Computed values

* MoWSe3Te (#156): PBE+D3(BJ) unit-cell volume 250.1 Å³, number of formula units Z 2
* Ga2BaGeTe5 (#6): r2SCAN unit-cell volume 337.5 Å³, number of formula units Z 1
* Gd4BiSbN4 (P4/mmm): HISS unit-cell volume 219.8 Å³, number of formula units Z 1, volume per atom 21.98 Å³
* CaNiTe2O6 (#2): r²SCAN+U unit-cell volume 316.2 Å³, number of atoms in the cell 20, volume per atom 15.81 Å³
* TaCs2Br3ClI2 (#42): PBEsol unit-cell volume 1288 Å³, number of atoms in the cell 36
* ordered Ga0.5Al0.5N (#156): SevenNet-l3i5 (machine-learned potential) unit-cell volume (4 atoms) 44.66 Å³, volume per atom 11.17 Å³
* RhP4 (Immm): PBE+D3(BJ) unit-cell volume 146.5 Å³, number of formula units Z 2
* Bi2FeO5 (P4212): r²SCAN+U unit-cell volume (32 atoms) 417.0 Å³
* RbBF4 (#125): r2SCAN unit-cell volume 185.2 Å³, number of formula units Z 2
* OsBr2Cl6 (#14): r²SCAN+rVV10 unit-cell volume (18 atoms) 497.7 Å³
* intermetallic Mg2AgIn (#123): r2SCAN unit-cell volume (Z = 1) 80.88 Å³
* intermetallic TaMnPt6 (#123): r2SCAN unit-cell volume (Z = 1) 122.5 Å³
* platinum telluride PtTe2 (#58): optB88-vdW unit-cell volume 165.4 Å³, number of formula units Z 2, volume per atom 27.57 Å³
* EuB2O3F2 (#31): r2SCAN unit-cell volume (16 atoms) 156.2 Å³, volume per atom 9.760 Å³
* zinc blende ZnS: PBEsol unit-cell volume (8 atoms) 153.5 Å³, volume per atom 19.19 Å³
* In2AsSb (P4/nmm): SevenNet-0 (machine-learned potential) unit-cell volume 222.6 Å³, number of atoms in the cell 8
* NiMn5P6O24 (#146): r²SCAN+U unit-cell volume (hexagonal axes, Z = 3) 1265 Å³
* BaB2HfO6 (#148): WC unit-cell volume (hexagonal axes) 385.8 Å³, number of formula units Z 3
* RuPdGa2 (Fm-3m): MACE-MPA-0 (machine-learned potential) unit-cell volume 225.8 Å³, number of formula units Z 4
* intermetallic V2CoRu (#123): HSEsol unit-cell volume 49.80 Å³, number of atoms in the cell 4, volume per atom 12.45 Å³
* MgLi3 (Pm-3m): LDA unit-cell volume 75.62 Å³, number of atoms in the cell 4
* intermetallic AuGa2 (#225): PBEsol unit-cell volume (12 atoms) 225.4 Å³
* MgHg2ZnSe4 (R3m): r2SCAN unit-cell volume (hexagonal axes) 646.1 Å³, number of atoms in the cell 24
* PbZnI4 (P3m1): CHGNet 0.3.0+D3(BJ) (machine-learned potential) unit-cell volume (6 atoms) 213.8 Å³